* Y2PdSn in Fm-3m: r2SCAN+rVV10 shear modulus of elasticity 24 GPa, modulus of elasticity 65 GPa
* Y4Sb3 in I-43d: r2SCAN+rVV10 shear modulus of elasticity 36.5 GPa, modulus of elasticity 93.4 GPa, lateral contraction ratio ν 0.28, crystal density 6.17 g/cm^3, inverse volume compressibility 69.8 GPa, universal elastic anisotropy index 0.31
* LiGaAl2O5 in Ima2: r²SCAN shear modulus of elasticity 59 GPa, modulus of elasticity 153 GPa
* ε-tricopper antimonide: r²SCAN shear modulus of elasticity 25.2 GPa, modulus of elasticity 69.5 GPa, lateral contraction ratio ν 0.38, crystal density 8.88 g/cm^3, inverse volume compressibility 85.2 GPa, universal elastic anisotropy index 2.5
* Mn3Ir in P4/mmm: r²SCAN shear modulus of elasticity 94.0 GPa, modulus of elasticity 231 GPa, lateral contraction ratio ν 0.23, crystal density 10.7 g/cm^3, inverse volume compressibility 142 GPa, universal elastic anisotropy index 0.89 [experimental value: Mn3Ir (L12 (AuCu3 type), Pm-3m): density = 11.07 g/cm³]
* RbK2BiSe3 in P2_13: r2SCAN+rVV10 shear modulus of elasticity 9.5 GPa, modulus of elasticity 24.0 GPa, lateral contraction ratio ν 0.26, crystal density 4.27 g/cm^3, inverse volume compressibility 16.8 GPa, universal elastic anisotropy index 0.29
* scandium selenite in P6_3/m: r2SCAN+rVV10 shear modulus of elasticity 15 GPa, modulus of elasticity 38 GPa
* Rh3Te8 in P2_1/c: r²SCAN shear modulus of elasticity 44 GPa, modulus of elasticity 108 GPa
* Y5GeSe4 in I4/m: r²SCAN shear modulus of elasticity 47.3 GPa, modulus of elasticity 118 GPa, lateral contraction ratio ν 0.25, crystal density 5.69 g/cm^3, inverse volume compressibility 79.2 GPa, universal elastic anisotropy index 1.2
* Y2Ni in C2/m: r²SCAN shear modulus of elasticity 25.5 GPa, modulus of elasticity 65.7 GPa, lateral contraction ratio ν 0.29, crystal density 5.34 g/cm^3, inverse volume compressibility 50.6 GPa, universal elastic anisotropy index 0.39
* BaGa2SiS6 in P1: r2SCAN+rVV10 shear modulus of elasticity 22 GPa, modulus of elasticity 55 GPa
* Tm3Co2Ge4 in C2/m: r²SCAN shear modulus of elasticity 62.3 GPa, modulus of elasticity 156 GPa, lateral contraction ratio ν 0.25, crystal density 9.38 g/cm^3, inverse volume compressibility 104 GPa, universal elastic anisotropy index 0.56
* AlSiO3 in P-31m: r²SCAN shear modulus of elasticity 97 GPa, modulus of elasticity 244 GPa
* Rb2Pb2S3 in I2_13: r2SCAN+rVV10 shear modulus of elasticity 2 GPa, modulus of elasticity 6 GPa
* Zr3O3N2 in Cm: r²SCAN shear modulus of elasticity 72.6 GPa, modulus of elasticity 193 GPa, lateral contraction ratio ν 0.33, crystal density 5.06 g/cm^3, inverse volume compressibility 184 GPa, universal elastic anisotropy index 0.97
* Pd6SnSb2 in P-62m: r²SCAN shear modulus of elasticity 36.6 GPa, modulus of elasticity 101 GPa, lateral contraction ratio ν 0.38, crystal density 10.7 g/cm^3, inverse volume compressibility 135 GPa, universal elastic anisotropy index 0.35
* Sc2Mg2Rh3 in R-3m: r²SCAN shear modulus of elasticity 38.8 GPa, modulus of elasticity 103 GPa, lateral contraction ratio ν 0.33, crystal density 5.96 g/cm^3, inverse volume compressibility 99.8 GPa, universal elastic anisotropy index 0.59
* ScCoNiSi3 in I4/mmm: r²SCAN shear modulus of elasticity 93 GPa, modulus of elasticity 233 GPa
* KSbO2 in C2/c: r2SCAN+rVV10 shear modulus of elasticity 21 GPa, modulus of elasticity 52 GPa
* Sc4CoCu2Al in R-3m: r²SCAN shear modulus of elasticity 45.8 GPa, modulus of elasticity 117 GPa, lateral contraction ratio ν 0.28, crystal density 4.73 g/cm^3, inverse volume compressibility 88.6 GPa, universal elastic anisotropy index 0.57
* Sr3Co2O4Cl2 in I4/mmm: r2SCAN+U shear modulus of elasticity 43.1 GPa, modulus of elasticity 108 GPa, lateral contraction ratio ν 0.25, crystal density 4.75 g/cm^3, inverse volume compressibility 64.3 GPa, universal elastic anisotropy index 1.3
* Y6Bi5Te in C2/m: r2SCAN+rVV10 shear modulus of elasticity 38.4 GPa, modulus of elasticity 95.4 GPa, lateral contraction ratio ν 0.24, crystal density 7.67 g/cm^3, inverse volume compressibility 61.7 GPa, universal elastic anisotropy index 1.1
* FeTi3(PO4)6 in R3: r2SCAN+U shear modulus of elasticity 41.4 GPa, modulus of elasticity 95.9 GPa, lateral contraction ratio ν 0.16, crystal density 2.77 g/cm^3, inverse volume compressibility 45.1 GPa, universal elastic anisotropy index 0.90
* Mg5VO6 in C2/m: r²SCAN shear modulus of elasticity 130 GPa, modulus of elasticity 312 GPa
* Ca2Al2O5 in Ima2: r²SCAN shear modulus of elasticity 85.5 GPa, modulus of elasticity 217 GPa, lateral contraction ratio ν 0.27, crystal density 3.50 g/cm^3, inverse volume compressibility 155 GPa, universal elastic anisotropy index 0.43 [experimental value: density = 3480 kg/m³, or 3.48 g/cm³ (orthorhombic, prepared at 2500 MPa, X-ray density)]
* BaIn2GaGe in Imm2: r²SCAN shear modulus of elasticity 19.8 GPa, modulus of elasticity 51.8 GPa, lateral contraction ratio ν 0.31, crystal density 6.30 g/cm^3, inverse volume compressibility 45.8 GPa, universal elastic anisotropy index 2.3
* SmNiSi3 in Cmmm: r²SCAN shear modulus of elasticity 92.9 GPa, modulus of elasticity 223 GPa, lateral contraction ratio ν 0.20, crystal density 5.82 g/cm^3, inverse volume compressibility 124 GPa, universal elastic anisotropy index 0.10
* DyBi2O4Br in P4/mmm: r²SCAN shear modulus of elasticity 42.2 GPa, modulus of elasticity 107 GPa, lateral contraction ratio ν 0.26, crystal density 8.65 g/cm^3, inverse volume compressibility 67.0 GPa, universal elastic anisotropy index 1.5
* GeSiTe3 in P-1: r2SCAN+rVV10 shear modulus of elasticity 8 GPa, modulus of elasticity 19 GPa
* GeNbSe in C2/m: r2SCAN+rVV10 shear modulus of elasticity 74 GPa, modulus of elasticity 184 GPa
* tetragonal TaRu: r²SCAN shear modulus of elasticity 80 GPa, modulus of elasticity 218 GPa [experimental value: Young's modulus = 250 GPa (L1_0)]
* Zr4GaSnN2 in P-6m2: r²SCAN shear modulus of elasticity 87.7 GPa, modulus of elasticity 221 GPa, lateral contraction ratio ν 0.26, crystal density 7.23 g/cm^3, inverse volume compressibility 152 GPa, universal elastic anisotropy index 0.11